Simulation summary

crystal	symmetry	case	functional	remark	result
tetragonal Li₃La₂BiTe₂O₁₂	I4₁22	temperature: 300	r2SCAN	-	c-axis κ_lat at room temperature from first-principles Boltzmann transport (r²SCAN) 1.24 W/(m K)
monoclinic Nb₅V₂Mo₄	C2/m	-	r2SCAN	-	volume-normalized absorption cross section of a small nanosphere in water (400–700 nm) 11 μm²/μm³; volume-normalized absorption cross section of a small nanosphere in water (700–1350 nm) 3.8 μm²/μm³
monoclinic In₄SnSe₂S₆	Cm	-	r2SCAN+rVV10	-	volume 23.9 A^3/atom
orthorhombic ZrCuInGa	Pmmm	-	r2SCAN	-	unsigned quadrupole coupling constant (QCC) of Cu 13.7 MHz; highest NQR transition frequency for Cu 6.88 MHz; electric field gradient V_zz at In 13.2 ×10²¹ V/m²; In-site field-gradient asymmetry parameter 0.51; unsigned quadrupole coupling constant (QCC) of In 246 MHz; highest NQR transition frequency for In 40.2 MHz
ZnTeO4	C2/c	at 600 K	r2SCAN	-	median speed of heat-carrying phonons along the lowest-κ direction 1.8 km s⁻¹; median heat-carrier lifetime in the least thermally conductive direction 3.9 ps
YCoIr	Imma	-	r2SCAN	-	average Bader charge of Y 1.63 e; average Bader charge of Co -0.16 e; average Bader charge of Ir -1.46 e
rhombohedral ordered Mg₀.₅Hg₀.₅S	R3̄m	-	r2SCAN	-	lowest zone-center optical phonon frequency (negative if imaginary) 82.19 cm^-1
Ga₃Hf/a-SiO₂ interface	-	-	r2SCAN	a learned potential made the glass	effective gate work function φ_m,eff 4.383 eV; work function Φ of the detached electrode 4.317 eV; unrelaxed work of separation 0.277 J/m2
monoclinic Gd(SH)S	P2₁/m	-	r2SCAN	-	valence-band separation E_v1 − E_v2 within the VBM spin channel 0.09 eV
MgIrP	P21/c	-	r2SCAN	-	modulus of rigidity 62.6 GPa; Young's modulus 160 GPa; Poisson coefficient 0.28; density 8.86 g/cm^3; bulk modulus (K) 117 GPa; universal anisotropy index A^U 0.47
orthorhombic CsLiCdP₂O₇	Pmc2₁	-	r2SCAN	-	bulk modulus B 50 GPa
trigonal Ga₂AlN₃	P3̄m1	-	PET-MAD-S 1.6 (machine-learned potential)	-	volume 9.0 A^3/atom